Computed values

| crystal | space group | theory | remark | result |
|---|---|---|---|---|
| strontium magnesium hydride SrMgH4 | Cmc21 | DFT-r2SCAN | - | volume of the unit cell (Z = 4) 296.6 Å³ |
| Cd2SeS | P4/mmm | vdW-DF | - | volume of the unit cell 95.20 Å³; number of formula units Z 1 |
| magnesium phosphide | P-3m1 | WC | - | unit cell volume 96.32 Å³; number of formula units Z 1 |
| Cd2ZnS3 | I-4m2 | Stillinger-Weber (force field) | - | unit cell volume (Z = 2) 276.0 Å³ |
| rhodium chromium silicide Rh2CrSi | I4/mmm | DFT-r2SCAN | - | unit-cell volume (Z = 2) 104.3 Å³ |
| intermetallic Sc2RuCu | Fm-3m | DFT-r2SCAN | - | cell volume V (Z = 4) 264.5 Å³; volume per atom 16.53 Å³ |
| Ba2(PO4)I | P21/c | BEEF-vdW | - | volume of the conventional unit cell 763.5 Å³; number of atoms in the cell 32 |
| Hf2VNiSi4 | Pm | DFT-r2SCAN | - | unit-cell volume 123.3 Å³; number of formula units Z 1 |
| SrCuS2O6 | P21/c | DFT-r2SCAN | - | unit cell volume (Z = 8) 1126 Å³; volume per atom 14.07 Å³ |
| barium copper oxide BaCu2O4 | I41/a | DFT-r2SCAN | - | unit-cell volume (Z = 4) 373.2 Å³; volume per atom 13.33 Å³ |
| yttrium carbodiimide | R-3c | DFT-r2SCAN | - | volume of the unit cell (hexagonal axes, 66 atoms) 1072 Å³ |
| nickel palladium zinc selenide Ni4Pd11ZnSe2 | P4/mmm | DFT-r2SCAN | - | unit cell volume 265.0 Å³; number of atoms in the cell 18 |
| C8H8ClNO6 | P-1 | rVV10 | - | cell volume 476.6 Å³; number of formula units Z 2 |
| InGaAl2Sb2As2 | Cm | DFT-r2SCAN | - | cell volume (16 atoms) 435.2 Å³; volume per atom 27.20 Å³ |
| NbTaMo4 | Cmmm | vdW-DF2 | - | volume of the unit cell 210.3 Å³; number of atoms in the cell 12 |
| Ru3PtGeSi3 | P4mm | DFT-r2SCAN | - | volume of the unit cell 105.2 Å³; number of formula units Z 1 |
| intermetallic MoPtAl2 | P4/mmm | DFT-PBEsol | - | conventional cell volume (4 atoms) 57.77 Å³; volume per atom 14.44 Å³ |
| Mn4PSbAs2 | Cm | DFT-r2SCAN | doubtful: this method may have relaxed the cell to another structure than the given one | unit cell volume (32 atoms) 569.3 Å³; volume per atom 17.79 Å³ |
| intermetallic Ba2Sr6IrPd | Fm-3m | DFT-r2SCAN | - | conventional cell volume 1816 Å³; number of formula units Z 4 |
| intermetallic Sr4Cu2Al3 | C2/m | DFT-PBEsol | - | volume of the conventional unit cell (Z = 2) 489.8 Å³ |
| niobium antimonide NbSb | Cmcm | DFT-r2SCAN | - | volume of the unit cell 494.4 Å³; number of atoms in the cell 24 |
| Zn2STe | R3m | Stillinger-Weber (force field) | - | cell volume (hexagonal axes) 291.4 Å³; number of formula units Z 3 |
| Ge3Si | Pmma | rSCAN | - | volume of the unit cell (8 atoms) 177.4 Å³ |
| lead magnesium platinum telluride Pb3MgPtTe5 | R3m | r2SCAN+SOC | - | cell volume (hexagonal axes) 897.2 Å³; number of atoms in the cell 30; volume per atom 29.91 Å³ |